Computed values

HSE06 hybrid DFT predicts that the point defect Al_Ge in SrGa2Ge2O8 (space group P2_1/c) (site 4e at 0.06 0.08 0.74) (remark: further charges may be stable) has a (1-/0) defect level above the top of the valence band of 1.29 eV and a (1-/0) defect level below the bottom of the conduction band of 3.86 eV. r2SCAN+rVV10 predicts that 61.7HfO2·14.3Sc2O3·24ZrO2 glass (remark: a learned potential made the glass) has a harmonic specific heat at 500 K of 0.409 J g⁻¹ K⁻¹ and a harmonic specific heat at 600 K of 0.422 J g⁻¹ K⁻¹. r2SCAN meta-GGA predicts that a BaSnI4(100) slab (space group P2/c) has a surface energy γ of 0.1 J/m2. r2SCAN+rVV10 gives InZrSe2 (space group C2/m) an electronic density of states at the Fermi level N(EF) of 0.48 per eV per atom.